First-principles data

KCrSe (space group Cmcm) / DFT-r2SCAN / cell volume V: 352.1 Å³ / number of formula units Z: 4
hexagonal MgZnO2 (space group #187) / DFT-r2SCAN / cell volume V: 44.63 Å³ / number of formula units Z: 1
monoclinic ScGaInAlN4 (space group #6) / PET-OMat-S (machine-learned potential) / cell volume V (8 atoms): 105.0 Å³
rhombohedral RbCs2Cu3P2 (space group #166) / DFT-r2SCAN / cell volume V (hexagonal axes): 678.2 Å³ / number of atoms in the cell: 24